DFT-r2SCAN run on cubic NiRhZnGa intermetallic (F-43m) (remark: elastically unstable) finished: elastic stiffness constant C11 = 175 GPa, elastic stiffness constant C12 = 198 GPa, elastic stiffness constant C44 = 98.9 GPa
r²SCAN+U run on Ca2WMoO6 (P21/c) finished: elastic stiffness constant C46 = 4.3 GPa
DFT-r2SCAN run on orthorhombic Mg6Pd5Zn intermetallic (Immm) finished: elastic stiffness constant C11 = 166 GPa, elastic stiffness constant C12 = 85.2 GPa, elastic stiffness constant C13 = 34.6 GPa, elastic stiffness constant C22 = 112 GPa, elastic stiffness constant C23 = 86.0 GPa, elastic stiffness constant C33 = 163 GPa
r²SCAN+U run on tetragonal strontium manganese niobium oxide (Sr2MnNbO6) (I4/m) finished: elastic stiffness constant C16 = 7.8 GPa
DFT-r2SCAN run on MoRuP2 (P63/mmc) finished: elastic stiffness constant C11 = 301 GPa, elastic stiffness constant C12 = 183 GPa, elastic stiffness constant C13 = 162 GPa, elastic stiffness constant C33 = 467 GPa, elastic stiffness constant C44 = 154 GPa
DFT-r2SCAN run on tetragonal scandium nickel silicide (ScNi2Si2) (P4/nmm) finished: elastic stiffness constant C11 = 249 GPa, elastic stiffness constant C12 = 82.5 GPa, elastic stiffness constant C13 = 141 GPa, elastic stiffness constant C33 = 228 GPa, elastic stiffness constant C44 = 79.6 GPa, elastic stiffness constant C66 = 57.5 GPa
DFT-r2SCAN run on monoclinic SrLaMgTaO6 (Pc) finished: elastic stiffness constant C11 = 276 GPa, elastic stiffness constant C12 = 92.9 GPa, elastic stiffness constant C13 = 112 GPa, elastic stiffness constant C22 = 234 GPa, elastic stiffness constant C23 = 90.7 GPa, elastic stiffness constant C33 = 249 GPa
DFT-r2SCAN run on orthorhombic SrY5Mg6 intermetallic (Immm) finished: elastic stiffness constant C44 = 39.3 GPa, elastic stiffness constant C55 = 9.6 GPa, elastic stiffness constant C66 = 39.2 GPa
r²SCAN+rVV10 run on triclinic C4H22Cl3NdO10 (P-1) finished: elastic stiffness constant C24 = 2.3 GPa, elastic stiffness constant C25 = -2.9 GPa, elastic stiffness constant C26 = 0.3 GPa, elastic stiffness constant C34 = 3.7 GPa, elastic stiffness constant C35 = -3.5 GPa, elastic stiffness constant C36 = -4.9 GPa
r²SCAN+U run on Ba2YMn3O7 (Pmmm) finished: elastic stiffness constant C44 = 62.7 GPa, elastic stiffness constant C55 = 52.9 GPa, elastic stiffness constant C66 = 102 GPa
r²SCAN+rVV10 run on monoclinic SnSbSe3 (P21/m) finished: elastic stiffness constant C46 = -0.3 GPa
DFT-r2SCAN run on Na2MgSiO4 (Pna21) finished: elastic stiffness constant C44 = 56.9 GPa, elastic stiffness constant C55 = 54.2 GPa, elastic stiffness constant C66 = 24.0 GPa